HSE06 run on h-boron nitride (P6_3/mmc), N–Be defect pair (N_B–Be_B) (remark: the host may rearrange around N_B(-1)) finished: complex binding energy (positive means attraction) for Fermi energy at the conduction band edge = -0.09 eV
HSE06 run on cubic Y2O3 (Ia-3), Ca on Y's site next to Si on Y's site finished: complex binding energy (positive means attraction) for Ca_Y^- + Si_Y^2+ -> (Ca_Y-Si_Y)^+ = 0.83 eV, complex binding energy (positive means attraction) for Ca_Y^- + Si_Y^+ -> (Ca_Y-Si_Y)^0 = 0.46 eV, complex binding energy (positive means attraction) for Ca_Y^- + Si_Y^- -> (Ca_Y-Si_Y)^2- = -0.18 eV
HSE06 run on molybdenite (molybdenum disulphide) (P6_3/mmc), vacancy–O defect pair (V_Mo–O_S) finished: complex binding energy (positive means attraction) for Fermi energy at the valence band edge = 0.49 eV, complex binding energy (positive means attraction) for Fermi energy at mid-gap = 0.49 eV, complex binding energy (positive means attraction) for neutral pair from neutral constituents = 0.49 eV
HSE06 run on wurtzite gallium nitride (P6_3mc), F–P defect pair (F_i–P_N) (remark: F_i can rearrange into a lower defect) finished: complex binding energy (positive means attraction) for Fermi energy at the valence band edge = 3.28 eV, complex binding energy (positive means attraction) for Fermi energy at mid-gap = 0.00 eV, complex binding energy (positive means attraction) for Fermi energy at the conduction band edge = 0.00 eV, complex binding energy (positive means attraction) for neutral pair from neutral constituents = 0.55 eV